DFT results

| compound | symmetry | method | calculated minimum vertical band gap [eV] | Voigt–Reuss–Hill shear modulus [GPa] | Young's modulus (Voigt–Reuss–Hill average) [GPa] | c11 [GPa] | c12 [GPa] | c13 [GPa] |
|---|---|---|---|---|---|---|---|---|
| ordered Mg0.5Cd0.5BeS2 | P3m1 | HSE06 | 3.252 | 25.78 | 69.00 | 102.8 | 46.64 | 45.68 |